Simulation summary

- MgHgS2 (P-4m2): r2SCAN powder SHG coefficient 15.3 pm/V, d_max for E(2ω) ∥ E(ω) 20.9 pm/V, nonlinear optical Miller delta δM 0.153 pm/V
- santite (KB₅O₆(OH)₄·2H₂O): r2SCAN powder SHG coefficient 0.06 pm/V, d_max for E(2ω) ∥ E(ω) 0.14 pm/V, nonlinear optical Miller delta δM 0.041 pm/V
- h-TbInO₃: r2SCAN powder SHG coefficient 0.75 pm/V, d_max for E(2ω) ∥ E(ω) 0.83 pm/V, nonlinear optical Miller delta δM 0.025 pm/V
- Ta₃Sb(PO₄)₆ (R3): r2SCAN powder SHG coefficient 1.54 pm/V, d_max for E(2ω) ∥ E(ω) 2.21 pm/V, nonlinear optical Miller delta δM 0.139 pm/V
- Ba4PdP2 (I-42d): r2SCAN powder SHG coefficient 23.1 pm/V, d_max for E(2ω) ∥ E(ω) 31.5 pm/V, nonlinear optical Miller delta δM 0.022 pm/V
- Cu2Al2Te3S (C2): r2SCAN powder SHG coefficient 17.1 pm/V, d_max for E(2ω) ∥ E(ω) 28.6 pm/V, nonlinear optical Miller delta δM 0.048 pm/V
- K₂SmP₂S₇ (C2): r2SCAN powder SHG coefficient 3.58 pm/V, d_max for E(2ω) ∥ E(ω) 5.75 pm/V, nonlinear optical Miller delta δM 0.119 pm/V
- CuInSiTe4 (I-4): r2SCAN powder SHG coefficient 93.9 pm/V, d_max for E(2ω) ∥ E(ω) 128 pm/V, nonlinear optical Miller delta δM 0.139 pm/V
- quartz-type BAsO4 (P3121): r2SCAN powder SHG coefficient 1.33 pm/V, d_max for E(2ω) ∥ E(ω) 1.92 pm/V, nonlinear optical Miller delta δM 0.150 pm/V
- BeCdSn₂P₄ (I4̄): r2SCAN powder SHG coefficient 52.0 pm/V, d_max for E(2ω) ∥ E(ω) 71.0 pm/V, nonlinear optical Miller delta δM 0.064 pm/V
- AgIn₅Se₄S₄ (P4̄2m): r2SCAN powder SHG coefficient 26.6 pm/V, d_max for E(2ω) ∥ E(ω) 36.3 pm/V, nonlinear optical Miller delta δM 0.153 pm/V
- Y₂CrO₆ (I4̄2m): r2SCAN powder SHG coefficient 0.09 pm/V, d_max for E(2ω) ∥ E(ω) 0.13 pm/V, nonlinear optical Miller delta δM 0.003 pm/V